Simulation summary

At the r2SCAN level, ordered PbSe0.6Te0.4 in Immm shows a unit cell volume of 632.8 Å³ and a number of atoms in the cell of 20.
At the PBE level, SnSiGe2 in R3m shows a volume of the unit cell (hexagonal axes, 12 atoms) of 309.5 Å³.
According to r2SCAN, PtCo3Mn4 in Pmmm has a unit-cell volume (8 atoms) of 99.60 Å³.
According to revPBE, ordered ZnSe0.25S0.75 in P-43m has a unit cell volume (8 atoms) of 171.8 Å³ and a volume per atom of 21.48 Å³.
At the PBE level, AgNbO3 in R-3 shows a unit cell volume (hexagonal axes, Z = 6) of 417.6 Å³.
According to r2SCAN, Pt3IrNi2Hf2 in Cmmm has a unit cell volume (16 atoms) of 238.4 Å³ and a volume per atom of 14.90 Å³.
At the WC level, ordered Al0.25In0.75Sb in P-43m shows a volume of the unit cell (8 atoms) of 269.2 Å³.
At the AM05 level, L10 CdPd shows a unit cell volume (2 atoms) of 32.91 Å³.
According to r2SCAN, Ni3Sn-type AlLa3 in P63/mmc has a unit-cell volume of 247.6 Å³ and a number of atoms in the cell of 8.
At the PET-OMAD-S (machine-learned potential) level, AlZn2AgLa4 in C2/m (remark: doubtful: it relaxed to a cell whose proportions differ from the given one's by over 8%) shows a cell volume V (48 atoms) of 1222 Å³.
At the r2SCAN level, PdCaSb in P63/mmc shows a cell volume of 147.2 Å³ and a number of atoms in the cell of 6.
According to MACE-MPA-0 (machine-learned potential), NbTaLi2O6 in P1 has a volume of the unit cell of 128.5 Å³, a number of formula units Z of 1 and a volume per atom of 12.85 Å³.
According to r2SCAN, BaZrB2O6 in R-3 has a cell volume V (hexagonal axes) of 394.5 Å³ and a number of atoms in the cell of 30.
According to r2SCAN+rVV10, Tl4O in P-3m1 has a unit cell volume (5 atoms) of 124.2 Å³.
At the PET-MAD-S 1.6 (machine-learned potential) level, PdK2H3Cl in Amm2 shows a volume of the conventional unit cell of 269.1 Å³ and a number of atoms in the cell of 14.
At the HSE12s level, Ga4Ir2Sc in R-3m shows a unit cell volume (hexagonal axes, 21 atoms) of 335.3 Å³.